Crystal & Space group & Theory & Cell volume V (8 atoms) [Å³] & Volume per atom [Å³] \\
\hline
rock-salt HgO & Fm-3m & PBE & 120.2 & 15.02 \\